RbCsCl2 (P-3m1, no. 164)
functional: MACE-MPA-0 (machine-learned potential)
cell volume V: 159.8 Å³
number of formula units Z: 1

Bi2DyO4I (P4/mmm, no. 123)
functional: SevenNet-l3i5 (machine-learned potential)
cell volume V (8 atoms): 151.6 Å³

seligmannite (CuPbAsS3)
functional: r2SCAN+rVV10
cell volume V: 540.0 Å³
number of atoms in the cell: 24

TaCuLi4O6 (C2, no. 5)
functional: DFT-r2SCAN
cell volume (Z = 2): 216.2 Å³

AlScN2O8 (C2, no. 5)
functional: SevenNet-l3i5 (machine-learned potential)
unit cell volume (24 atoms): 278.0 Å³

Mg2ScAg3 (P4/mmm)
functional: HSE12s
unit cell volume (6 atoms): 115.5 Å³

Zn4PdPt5 (P4/mmm, no. 123)
functional: DFT-PBEsol
volume of the conventional unit cell: 141.5 Å³
number of atoms in the cell: 10

2H graphite (C)
functional: DFT (LDA)
unit cell volume: 34.46 Å³
number of atoms in the cell: 4
volume per atom: 8.615 Å³

rhombohedral CsGeCl3 (R3m)
functional: DFT-r2SCAN
unit cell volume (hexagonal axes, Z = 3): 481.8 Å³

Al7Co (P2/m, no. 10)
functional: EAM (force field)
unit cell volume: 128.5 Å³
number of atoms in the cell: 8
volume per atom: 16.06 Å³

CoZrP (Pnma, no. 62)
functional: DFT-PBE
unit cell volume (Z = 4): 167.5 Å³

TiZrCa2O6 (P4mm, no. 99)
functional: DFT-PBEsol
unit cell volume (10 atoms): 130.4 Å³

PtC8S4F12 (P21/c, no. 14)
functional: r2SCAN+rVV10
conventional cell volume (Z = 2): 701.5 Å³
volume per atom: 14.03 Å³

Ca3SiN (Pm-3m)
functional: DFT-PBEsol
unit cell volume: 106.7 Å³
number of atoms in the cell: 5
volume per atom: 21.33 Å³

GeHfO3 (Pm-3m)
functional: vdW-DF-cx
conventional cell volume (Z = 1): 67.13 Å³

ZrHfSiGe (Pmmm)
functional: DFT-PBEsol
unit cell volume: 71.54 Å³
number of atoms in the cell: 4

Bi2Sn2ZrTi (P4mm, no. 99)
functional: PET-MAD-S 1.6 (machine-learned potential)
conventional cell volume: 144.0 Å³
number of formula units Z: 1

ScGaN2 (Pmc21)
functional: DFT-r2SCAN
cell volume V: 102.2 Å³
number of formula units Z: 2

AlScSb2 (P63mc, no. 186)
functional: DFT-r2SCAN
unit-cell volume (Z = 2): 226.2 Å³
volume per atom: 28.27 Å³

zircon-type VLuO4
functional: PET-MAD-S 1.6 (machine-learned potential)
unit cell volume (Z = 4): 305.9 Å³

PtCaP (I41md, no. 109)
functional: DFT-r2SCAN
cell volume (Z = 4): 234.2 Å³

C14 WBe2 (P63/mmc)
functional: DFT-r2SCAN
cell volume (Z = 4): 124.7 Å³

Be2GaPN4 (Pc)
functional: DFT-r2SCAN
conventional cell volume: 137.8 Å³
number of atoms in the cell: 16

Ir6CoFe2 (P-31m, no. 162)
functional: DFT-PBEsol
volume of the unit cell: 118.2 Å³
number of atoms in the cell: 9